[HSEsol] Mg8Be7GeTe16 (No. 82): volume of the conventional unit cell (64 atoms) = 1782 Å³
[r2SCAN] Nb-W compound Nb2W5 (No. 166): volume of the conventional unit cell (hexagonal axes, Z = 3) = 344.8 Å³
[AM05] silver gold aluminum oxide (AgAu3Al4O8) (No. 166): volume of the conventional unit cell (hexagonal axes) = 530.4 Å³, number of formula units Z = 3
[EAM (force field)] Ta2W3Mo2 (R-3m): volume of the conventional unit cell (hexagonal axes, Z = 3) = 343.5 Å³
[PBEsol] copper oxide (CuO) (No. 131): volume of the conventional unit cell = 42.69 Å³, number of formula units Z = 2, volume per atom = 10.67 Å³
[MACE-MPA-0 (machine-learned potential)] zirconium hafnium oxide (ZrHfO4) (No. 123): volume of the conventional unit cell = 66.98 Å³, number of atoms in the cell = 6
[r2SCAN+rVV10] stannite Ag2CdGeSe4: volume of the conventional unit cell (Z = 2) = 415.8 Å³
[r2SCAN] ruthenium titanium germanide (Ru2TiGe) (No. 123): volume of the conventional unit cell (Z = 1) = 55.84 Å³
[optB88-vdW] magnesium zinc oxide (Mg3ZnO4) (No. 12): volume of the conventional unit cell = 153.2 Å³, number of atoms in the cell = 16
[r2SCAN+rVV10] Sc3BiSe4TeS (No. 8): volume of the conventional unit cell = 519.6 Å³, number of formula units Z = 2, volume per atom = 25.98 Å³
[optB88-vdW] H4B2O4 (No. 14): volume of the conventional unit cell (Z = 4) = 348.4 Å³
[PET-OMAD-S (machine-learned potential)] SrPbTi2O6 (I-42m): volume of the conventional unit cell (Z = 2) = 238.1 Å³